formula, symmetry, method, bulk modulus [GPa]
Cs₄Sb₄TeSe₄S₃, #2, r²SCAN+rVV10, 18
Hf₇B₁₀N₂, #187, PBEsol, 266
Sc2Zr10Ga4C7Br, R3m, r2SCAN, 136
Mo₃C₂, #70, r2SCAN, 272
FePt₅, #65, r2SCAN, 253
Na2Li3CoO4, Pnnm, r²SCAN+U, 77
PrAuCd, #189, r2SCAN, 79
Cu3RuO6, R-3, r2SCAN, 172
HfTi2MoN4, P-3m1, PET-OMAD-S (machine-learned potential), 274
LiAuSe2, C2/m, r²SCAN+rVV10, 42
Cr2IrB2, Pnnm, r2SCAN, 227
Zr₃Co₄Ge₄, #71, PET-OMat-S (machine-learned potential), 158
Ca₃CuIn₃Sn₂, #189, r2SCAN, 50
Sc₂ZrZn₉, #166, r2SCAN, 101
Y₂SbSe, #123, PBEsol, 74
Ti₃Si₂, #127, r2SCAN, 153
CaMg₁₄ZnO₁₆, #123, r2SCAN, 162
Na₄PuO₄(OH)₃·2H₂O, #2, r2SCAN, 36
La₂Zn₄AlGa₃, #21, PET-OMat-S (machine-learned potential), 69
Ni₃Mo₂O₈(TeO₃), #12, r²SCAN+U, 106
Sr₃CaIrO₆, #167, r2SCAN, 113
La₂P₄O₁₃, #15, r2SCAN, 56
TiZn3Ga3, R-3m, r2SCAN, 92
chalcopyrite BeSiP₂, -, r2SCAN, 100